When RhPd12Ag3 in P4/mmm is calculated with DFT (r2SCAN), the intraband plasma frequency is 4.86 eV, the root-mean-square Fermi velocity is 3.74 ×10⁵ m/s, the interconnect figure of merit ρλ is 10.2 ×10⁻¹⁶ Ω m², the ωp,min is 4.50 eV, the maximum plasma frequency is 5.04 eV and the ρλ along the most favorable axis is 9.55 ×10⁻¹⁶ Ω m².
We ran DFT (r2SCAN) on Sr2Ag6InGa in C2/m and found that its EFG tensor eigenvalue Vzz for Sr is 2.01 ×10²¹ V/m², its ηQ(Sr) is 0.47, its Sr NQCC (absolute value) is 14.8 MHz, its frequency of the uppermost Sr NQR line is 2.43 MHz, its EFG tensor eigenvalue Vzz for In is 11.1 ×10²¹ V/m² and its ηQ(In) is 0.03.